DFT results

Sr₂CuNiN₂ [P2₁/c, No. 14] (double counting: following, bands: pbesol, kelvin: 600) was studied in PBEsol+DMFT at 600 K, where its magnetic ions' share of the states at the poorer edge of the gap by DMFT, taken as 0 if there is no gap or a wide band sets it equals 0.00 %.
In₅P₂As₂Sb [Imm2, No. 44] was studied in B3LYP, where its computed smallest direct gap equals 0.628 eV.
Within DFT (r2SCAN), Rh₂TaIn [I4/mmm, No. 139] is found to have a mean Bader basin volume (Rh) of 17.6 Å³, a mean Bader basin volume (Ta) of 13.7 Å³ and a mean Bader basin volume (In) of 14.9 Å³.
Bi2SbAs [R-3m] was studied in r²SCAN+rVV10, where its states at Fermi level with spin-orbit coupling equals 0.15 per eV per atom.